DFT results

With DFT-r2SCAN, we obtain for Cu2ZnSiSe2S2 [C2] a S$_{vib}$ at 50 K of 29.6 J/(mol K), a S$_{vib}$ at 100 K of 86.4 J/(mol K), a S$_{vib}$ at 200 K of 182.4 J/(mol K), a S$_{vib}$ at 298 K of 251.2 J/(mol K), a S$_{vib}$ at 600 K of 382.4 J/(mol K) and a S$_{vib}$ at 1000 K of 483.2 J/(mol K).
Calculations on MgZn3O4 [Pmn21] with DFT-r2SCAN yield a S$_{vib}$ at 50 K of 11.2 J/(mol K), a S$_{vib}$ at 100 K of 41.6 J/(mol K), a S$_{vib}$ at 200 K of 105.6 J/(mol K), a S$_{vib}$ at 298 K of 161.6 J/(mol K), a S$_{vib}$ at 600 K of 283.2 J/(mol K) and a S$_{vib}$ at 1000 K of 380.8 J/(mol K).